Computed values

crystal & symmetry & case & functional & result \\
\hline
intermetallic Co$_{4}$CuAgAl$_{2}$ & Cmmm, No. 65 & +3% biaxial strain in the (001) plane & r2SCAN & density of states N(E) averaged over approximately E$_{F}$ ± 0.2 eV 0.417 states/eV per atom; degree of spin polarisation around E$_{F}$ -16.92 %; largest single-site spin moment (m$_{max}$) 1.674 Bohr magnetons; strain energy 18.54 meV per atom; mean in-plane stress (negative in compression) 7.631 GPa \\
CaZn2GaAl & I-4m2 & - & r²SCAN+SOC & density of states N(E) averaged over approximately E$_{F}$ ± 0.2 eV 0.324 states/eV per atom \\
Co2PdFe2 & C2/m & - & PBEsol & density of states N(E) averaged over approximately E$_{F}$ ± 0.2 eV 0.879 states/eV per atom; degree of spin polarisation around E$_{F}$ -64.38 %; largest single-site spin moment (m$_{max}$) 2.661 Bohr magnetons \\
BaPbNCl & Pmm2, No. 25 & at 4.5 GPa & r2SCAN & density of states N(E) averaged over approximately E$_{F}$ ± 0.2 eV 0.216 states/eV per atom; avg. Fermi velocity v$_{F}$ 4.309 10⁵ m/s \\